Simulation summary

We ran r²SCAN+rVV10 on Sr3SbP in P21/c and found that its unit cell volume (Z = 4) is 680.6 Å³ and its volume per atom is 34.03 Å³. We ran DFT-PBEsol on ZnHgMg2Te2S2 in Fmm2 and found that its unit cell volume is 859.6 Å³ and its number of formula units Z is 4. When delta-V2O5 is calculated with DFT-PBE, the unit cell volume (28 atoms) is 297.1 Å³. When Al2Mn3Si4 in I4/mmm is calculated with r²SCAN+rVV10, the unit cell volume (Z = 2) is 211.1 Å³. We ran DFT-PBE on rocksalt ScN and found that its unit cell volume is 91.49 Å³, its number of atoms in the cell is 8 and its volume per atom is 11.44 Å³. When Al4ScSb5 in I-4 is calculated with r²SCAN+SOC, the unit cell volume is 615.2 Å³ and the number of atoms in the cell is 20. When Zn2TcO4 in C2221 is calculated with DFT-r2SCAN, the unit cell volume (Z = 8) is 612.6 Å³. We ran DFT-PBEsol on Li2AuTl in F-43m and found that its unit cell volume (Z = 4) is 278.8 Å³. We ran DFT-PBEsol on ZnMgGeSe4 in I-4 and found that its unit cell volume (Z = 2) is 340.4 Å³ and its volume per atom is 24.31 Å³. We ran r²SCAN+rVV10 on Ca2SnS4 in Fdd2 and found that its unit cell volume is 1300 Å³ and its number of atoms in the cell is 56. We ran MACE-MPA-0 (machine-learned potential) on ZrSiC2 in P3m1 and found that its unit cell volume (Z = 1) is 53.72 Å³. When InSc5N6 in C2/m is calculated with DFT-PBEsol, the unit cell volume is 273.2 Å³, the number of atoms in the cell is 24 and the volume per atom is 11.38 Å³.